{"compound": "W2SeS3", "space_group": "Pm", "system": "N on Se's site", "method": "r²SCAN+rVV10 with HSE06 band edges", "(0/1-) level relative to the valence band maximum [eV]": 0.09, "(0/1-) level's depth below the conduction band minimum [eV]": 1.44}
{"compound": "ordered In0.2Ga0.2Al0.6Sb", "space_group": "#8", "system": "(001) in-plane biaxial strain of -0.8%", "method": "DFT-r2SCAN", "hole effective mass mh* harmonically averaged over directions [m_0]": 0.160, "elastic strain energy [meV/atom]": 1.116, "average in-plane stress (σxx + σyy)/2 (tensile > 0) [GPa]": -0.728}
{"compound": "Te4As3PI4", "space_group": "#156", "method": "ωB97X", "calculated band-gap energy [eV]": 4.81}
{"compound": "U2RaFr2O7", "space_group": "#139", "method": "r²SCAN+U", "enthalpy of formation [eV/atom]": -3.11}
{"compound": "CsRbTeF6", "space_group": "P3", "method": "DFT-r2SCAN", "elastic stiffness constant C15 [GPa]": -1.2}
{"compound": "ordered ScMg0.5Zn1.5", "space_group": "#164", "method": "DFT-r2SCAN", "lightness in the CIE L*a*b* color space": 74, "CIE a*": 0.00, "colour coordinate b*": 0.00, "CIELAB chroma C*": 0.00}
{"compound": "Pt4Pr3", "space_group": "#148", "method": "DFT-r2SCAN", "cell volume per atom [A^3/atom]": 22.8}
{"compound": "ordered Hf0.5Zr0.5Zn", "space_group": "#123", "method": "DFT-r2SCAN", "D(EF) [per eV per atom]": 0.20}
{"compound": "C15H11NO", "space_group": "P-1", "method": "r²SCAN+rVV10", "enthalpy of formation [eV/atom]": -0.08}
{"compound": "TlRbO2", "space_group": "#160", "method": "DFT-HSE06", "calculated lowest direct bandgap [eV]": 2.134}
{"compound": "Al4Pd3Mn", "space_group": "#123", "method": "DFT-r2SCAN", "remark": "doubtful", "G_VRH [GPa]": 56.65, "Young's modulus (Voigt–Reuss–Hill average) [GPa]": 150.0, "elastic stiffness coefficient c11 [GPa]": 184.7, "elastic stiffness coefficient c12 [GPa]": 109.8, "elastic stiffness coefficient c13 [GPa]": 130.1, "elastic stiffness coefficient c33 [GPa]": 166.5}
{"compound": "AuRhNb", "space_group": "#107", "system": "neutral V(Nb), 27-atom supercell, referenced to the pure elements", "method": "DFT-HSE06", "remark": "doubtful: it includes the strain energy of another functional's geometry", "E_f [eV]": 2.27}